Simulation summary

| Formula | Symmetry | Case | Functional | Remark | Effective mass of electrons [mₑ] |
|---|---|---|---|---|---|
| triclinic NpLa3O7 | P-1 | - | r2SCAN | - | 30.00 |
| BaSr3SeTe3 | Amm2 | +2% biaxial strain in the (010) plane, other dimensions held | HSE06 | doubtful | 0.37 |
| rhombohedral UCe3K3S8 | R-3m | - | r2SCAN+rVV10 | - | 7.00 |
| trigonal CrMnLiF6 | P-31c | - | r2SCAN+U | - | 21.00 |
| triclinic Ag2SrSiSe3S | P1 | - | r2SCAN+rVV10 | - | 0.24 |
| triclinic ordered P2Se2.75S0.25 | P1 | - | r2SCAN+D3(BJ) | - | 0.99 |
| tetragonal CrY2O6 | I-42m | - | r2SCAN | - | 2.00 |
| triclinic C12H32Cl2MgN4O6 | P-1 | - | r2SCAN+rVV10 | - | 2.90 |
| tetragonal ZnLiRbSe2 | I-4m2 | - | PBEsol+D3(BJ) | - | 0.18 |
| monoclinic BiFeTe | P21/c | - | r2SCAN | doubtful | 2.26 |
| tetragonal CdBe4Te5 | I-4m2 | - | WC | - | 0.36 |
| tetragonal Ag2SrS2 | I4/mmm | - | PBEsol | - | 0.14 |
| monoclinic CrYKCl6 | C2/c | - | r2SCAN+U+rVV10 | - | 37.00 |
| orthorhombic AuYBaTe3 | Cmcm | - | r2SCAN+rVV10 | - | 0.72 |
| trigonal NiNaIO6 | P312 | - | r2SCAN | - | 4.40 |
| Ag2GaScS4 | I-4 | - | PBEsol | - | 0.90 |
| AgAsO4 | C2/c | - | r2SCAN | - | 4.30 |
| orthorhombic magnesium dititanate | Cmc21 | - | r2SCAN | - | 2.30 |
| monoclinic cadmium metasilicate | C2/c | - | r2SCAN | - | 0.39 |
| monoclinic NiZnF4 | C2/c | - | r2SCAN+U | - | 0.49 |
| Cu2Al2TeSe3 | C2 | - | r2SCAN | - | 0.18 |
| monoclinic C12H8AgN5O3 | C2 | at 4 GPa | HSE06+D3(BJ) | - | 1.77 |
| tetragonal copper magnesium tin selenide | P-42m | - | HSE06 + spin-orbit coupling | - | 0.21 |
| rhombohedral SnMnY2O6 | R3 | - | r2SCAN+U | - | 0.46 |